Calculated properties

When C36 HfZn2 (space group P63/mmc) is calculated with DFT (r2SCAN), the total magnetic moment is 1.0 μB per formula unit.
We ran DFT (LDA) on intermetallic CuCo7 (space group P4/mmm) (remark: another spin order may be lower) and found that its total magnetic moment is 11.12 μB per formula unit.
When tantalum nickel carbide (Ta5Ni2C3) (space group I4/mmm) is calculated with DFT (r2SCAN), the total magnetic moment is 0.00 μB per formula unit.
We ran hybrid DFT (HSE06) on calcium iron nitride (Ca2FeN2) (space group C2/m) (remark: not the ground state) and found that its total magnetic moment is 3.0 μB per formula unit.
When lithium thorium fluoride (Li2ThF6) (space group I4/m) is calculated with hybrid DFT (HSE06), the total magnetic moment is 0.00 μB per formula unit.
We ran r2SCAN+rVV10 on barium zinc nitride (Ba9Zn4N) (space group I4/m) and found that its total magnetic moment is 0.00 μB per formula unit.
When ScNi3Ru3P4 (space group P-6m2) is calculated with DFT (r2SCAN), the total magnetic moment is 0.00 μB per formula unit.
When cesium lithium manganese oxide (CsLiMnO3) (space group Pmma) is calculated with r2SCAN+U, the total magnetic moment is 0.00 μB per formula unit.
When platinum aluminum silicide (PtAlSi) (space group Cmce) is calculated with DFT (r2SCAN), the total magnetic moment is 0.00 μB per formula unit.
When Li3AlSiO4(CO3) (space group P21/m) is calculated with hybrid DFT (HSE06), the total magnetic moment is 0.00 μB per formula unit.
When calcium gold silicide (CaAuSi) (space group P-6m2) is calculated with DFT (r2SCAN), the total magnetic moment is 0.00 μB per formula unit.
When intermetallic Zr8Ti (space group P-62m) is calculated with DFT (r2SCAN), the total magnetic moment is 0.00 μB per formula unit.
When iron vanadium oxide (Fe2V2O7) (space group C2/c) is calculated with DFT (r2SCAN) (remark: other calculations of this phase find no net moment), the total magnetic moment is 8.00 μB per formula unit.
When barium copper oxide (Ba2Cu2O3) (space group C2/m) is calculated with DFT (r2SCAN), the total magnetic moment is 0.00 μB per formula unit.
We ran r2SCAN+rVV10 on HgTe (space group P6222) and found that its total magnetic moment is 0.00 μB per formula unit.
When Cu9SbAs2S12 (space group I-42m) is calculated with DFT (r2SCAN), the total magnetic moment is 0.00 μB per formula unit.
We ran DFT (r2SCAN) on rubidium scandium oxide (RbSc15O4) (space group P-3m1) (remark: the magnetic order is undecided) and found that its total magnetic moment is 7.91 μB per formula unit.
We ran hybrid DFT (HSE06) on infinite-layer YNiO2 (space group P4/mmm) (remark: doubtful; another spin order may be lower) and found that its total magnetic moment is 0.93 μB per formula unit.
We ran DFT-PBEsol on monoclinic TbHO2 (remark: other calculations of this phase find no net moment) and found that its total magnetic moment is 6.0 μB per formula unit.
We ran DFT (r2SCAN) on lanthanum aluminum germanide (La2AlGe2) (space group Cmcm) (remark: the magnetic order is undecided) and found that its total magnetic moment is 0.6 μB per formula unit.
When antiperovskite Ni3GaC is calculated with DFT (r2SCAN), the total magnetic moment is 0.00 μB per formula unit.
We ran DFT (r2SCAN) on RhPdGa2 (space group P4/mmm) and found that its total magnetic moment is 0.00 μB per formula unit.
We ran DFT (r2SCAN) on Sr2Zn5Ge (space group Cmcm) and found that its total magnetic moment is 0.38 μB per formula unit.
We ran r2SCAN+U on cesium rubidium neptunium bromide (CsRb2NpBr6) (space group P21/c) and found that its total magnetic moment is 4.0 μB per formula unit.
When Fe2Ni7 (space group P-62m) is calculated with DFT-PBEsol, the total magnetic moment is 9.41 μB per formula unit.
We ran DFT (r2SCAN) on lithium rhodium silicide (LiRhSi) (space group P4/nmm) and found that its total magnetic moment is 0.00 μB per formula unit.
When NiTiO3 (space group P1) is calculated with r2SCAN+U, the total magnetic moment is 0.00 μB per formula unit.
We ran DFT (r2SCAN) on Li2Sc6Sb3Te6 (space group C2/m) and found that its total magnetic moment is 0.00 μB per formula unit.
We ran DFT-PBE on barium europium silicide (BaEuSi4) (space group P-3m1) (remark: other calculations of this phase find no net moment) and found that its total magnetic moment is 6.88 μB per formula unit.
We ran DFT-PBE on intermetallic La2Ac (space group P6/mmm) and found that its total magnetic moment is 0.00 μB per formula unit.
When MgBe2Al(PO4)3 (space group C2) is calculated with hybrid DFT (HSE06), the total magnetic moment is 0.00 μB per formula unit.
We ran DFT (r2SCAN) on lanthanum niobate (LaNbO4) (space group I41/amd) and found that its total magnetic moment is 0.00 μB per formula unit.